DFT results

[r2SCAN with spin–orbit coupling] intermetallic CaGaSn in P6₃/mmc, hexagonal (remark: The undoped crystal's own electrons and holes change the coefficient by 10 μV/K or more up to 10²⁰ per cm³ at 300 K, up to 10²⁰ at 600 K and up to 10²¹ at 900 K, and the second set's often at heavier doping and lower temperature too. Those values, of which some even have their sign reversed, hang on the overlap, and on giving electrons and holes the same relaxation time. r2SCAN can close a real gap. HSE06 gives these bands no gap): thermopower of the undoped material at room temperature assuming DOS-proportional scattering = 20 μV K⁻¹, thermopower of the undoped material at 600 K assuming DOS-proportional scattering = 24 μV K⁻¹, thermopower of the undoped material at 900 K assuming DOS-proportional scattering = 25 μV K⁻¹
[r2SCAN with spin–orbit coupling] AgAsSe₂ in R3̄m, rhombohedral (remark: The undoped crystal's own electrons and holes change the coefficient by 10 μV/K or more up to 10¹⁹ per cm³ at 300 K, up to 10²⁰ at 600 K and up to 10²⁰ at 900 K, and the second set's often at heavier doping and lower temperature too. Those values, of which some even have their sign reversed, hang on the gap, and on giving electrons and holes the same relaxation time. r2SCAN usually makes a gap too narrow. HSE06 gives these bands a gap of 0.36 eV): thermopower of the undoped material at room temperature assuming DOS-proportional scattering = -131 μV K⁻¹, thermopower of the undoped material at 600 K assuming DOS-proportional scattering = -108 μV K⁻¹, thermopower of the undoped material at 900 K assuming DOS-proportional scattering = -92 μV K⁻¹
[r2SCAN with spin–orbit coupling] YAuTe₂ (yttrium gold telluride) in Amm2, orthorhombic (remark: The undoped crystal's own electrons and holes change the coefficient by 10 μV/K or more up to 10²¹ per cm³ at 300 K, up to 10²¹ at 600 K and up to 10²¹ at 900 K, and the second set's often at heavier doping and lower temperature too. Those values, of which some even have their sign reversed, hang on the overlap, and on giving electrons and holes the same relaxation time. r2SCAN can close a real gap. HSE06 gives these bands no gap): thermopower of the undoped material at room temperature assuming DOS-proportional scattering = -3 μV K⁻¹, thermopower of the undoped material at 600 K assuming DOS-proportional scattering = -6 μV K⁻¹, thermopower of the undoped material at 900 K assuming DOS-proportional scattering = -11 μV K⁻¹
[r2SCAN with spin–orbit coupling] W₂SeS₃ in Pm, monoclinic (remark: The undoped crystal's own electrons and holes change the coefficient by 10 μV/K or more up to 10¹⁸ per cm³ at 900 K, and the second set's often at heavier doping and lower temperature too. Those values hang on the gap, and on giving electrons and holes the same relaxation time. r2SCAN usually makes a gap too narrow. HSE06 gives these bands a gap of 1.39 eV): thermopower of the undoped material at 600 K assuming DOS-proportional scattering = 316 μV K⁻¹, thermopower of the undoped material at 900 K assuming DOS-proportional scattering = 310 μV K⁻¹